According to r²SCAN, C1 N2 Sr1 Zr2 (P-3m1) has a volume of 14 Å³/atom. At the PET-OMat-S (machine-learned potential) level, Au2 Ge2 Sc1 Y1 (P3m1) shows a volume of 20 Å³/atom.